K4Br3Cl (space group Imm2); DFT-PBEsol; cell volume (16 atoms): 673.6 Å³; volume per atom: 42.10 Å³